First-principles data

Q: What does BEEF-vdW give for UO (space group Fm-3m)?
A: The spin moment per U atom is 1.80 μ_B.